Calculated properties

r2SCAN meta-GGA run on rhombohedral HfZnLa2O6 [R-3] finished: quadrupole coupling size (Zn) = 4.10 MHz, highest NQR line (Zn) = 1.23 MHz, field gradient Vzz (Hf) = 9.92 ×10²¹ V/m², field gradient's asymmetry (Hf) = 0.00, quadrupole coupling size (Hf) = 808 MHz, highest NQR line (Hf) = 173 MHz
r2SCAN meta-GGA run on hexagonal CuNiNb [P6/mmm] finished: quadrupole coupling size (Ni) = 12.0 MHz, highest NQR line (Ni) = 6.01 MHz, field gradient Vzz (Cu) = 0.35 ×10²¹ V/m², field gradient's asymmetry (Cu) = 0.00, quadrupole coupling size (Cu) = 1.86 MHz, highest NQR line (Cu) = 0.929 MHz
r2SCAN meta-GGA run on tetragonal MnCrYbP2 [I-4m2] finished: quadrupole coupling size (Mn) = 26.4 MHz, highest NQR line (Mn) = 7.91 MHz, field gradient Vzz (P) = 3.02 ×10²¹ V/m², field gradient's asymmetry (P) = 0.13
r2SCAN+U+rVV10 run on Cs2WI2Cl4 [I4/mmm] finished: quadrupole coupling size (Cl) = 22.7 MHz, highest NQR line (Cl) = 11.9 MHz